Calculated properties

orthorhombic Ba₂GeS₄ (Ama2), on the lattice of Ba2SiS4; PBEsol; lowest optical phonon at the zone centre (negative if imaginary): 40.63 cm⁻¹; mean electronic relative permittivity: 5.297; long-wavelength refractive index (mean over directions): 2.301
orthorhombic AuCu₅Sn₂ (Pmm2); SevenNet-l3i5 (machine-learned potential); lowest optical phonon at the zone centre (negative if imaginary): 50.68 cm⁻¹
hexagonal YCuGe (P6₃mc); PBEsol; lowest optical phonon at the zone centre (negative if imaginary): 89.05 cm⁻¹
MoTaV2Ge2 (P4mm); PBEsol; lowest optical phonon at the zone centre (negative if imaginary): 81.45 cm⁻¹
tetragonal Cu₂ZnPbSe₄ (I-42m); PBEsol; lowest optical phonon at the zone centre (negative if imaginary): 53.25 cm⁻¹
orthorhombic NiGe (Pmmn), on the lattice of NiSi; PET-MAD-S 1.6 (machine-learned potential); lowest optical phonon at the zone centre (negative if imaginary): 136.4 cm⁻¹
monoclinic Zn₃CdO₂S₂ (C2); r2SCAN; lowest optical phonon at the zone centre (negative if imaginary): 80.75 cm⁻¹; mean electronic relative permittivity: 5.397; long-wavelength refractive index (mean over directions): 2.323
trigonal BaCa₂P₂ (P-3m1), +1.5% uniaxial strain along [11-20]; PBEsol; lowest optical phonon at the zone centre (negative if imaginary): 80.37 cm⁻¹; mean electronic relative permittivity: 7.059; long-wavelength refractive index (mean over directions): 2.657
AgSb2PSe2 (I-4m2); PET-OMat-S (machine-learned potential) (remark: doubtful: it relaxed to a cell whose proportions differ from the given one's by over 8%); lowest optical phonon at the zone centre (negative if imaginary): 37.32 cm⁻¹
orthorhombic Pb₂TiSe₂S₂ (Fmm2); r2SCAN; lowest optical phonon at the zone centre (negative if imaginary): 39.80 cm⁻¹
ScPt2Zn (I4/mmm), -2.25% uniaxial strain along [100]; MACE-MPA-0 (machine-learned potential); lowest optical phonon at the zone centre (negative if imaginary): 89.96 cm⁻¹
tetragonal Cs₂KZrOH₅ (I4mm), -1% uniaxial strain along [100]; PBEsol; lowest optical phonon at the zone centre (negative if imaginary): -128.7 cm⁻¹; mean electronic relative permittivity: 3.347; long-wavelength refractive index (mean over directions): 1.829
Ta2O5 (Cmmm), +1.5% shear strain between [001] and [100]; r2SCAN+D3(BJ); lowest optical phonon at the zone centre (negative if imaginary): -29.99 cm⁻¹; mean electronic relative permittivity: 4.880; long-wavelength refractive index (mean over directions): 2.209; vs experiment: unstrained Ta2O5 (phase not stated): electronic permittivity = 4.84 (from refractive index squared), refractive index = 2.24 (single crystal, at 514.5 nm)
monoclinic LaScInN₃ (P2/m); MACE-MPA-0 (machine-learned potential); lowest optical phonon at the zone centre (negative if imaginary): -232.4 cm⁻¹
tetragonal BaZnCd₃ (I4mm); HISS; lowest optical phonon at the zone centre (negative if imaginary): 58.28 cm⁻¹
tetragonal Mn₂GeSe₄ (I-42m); SevenNet-l3i5 (machine-learned potential) (remark: doubtful: it relaxed to a cell whose proportions differ from the given one's by over 8%); lowest optical phonon at the zone centre (negative if imaginary): 53.76 cm⁻¹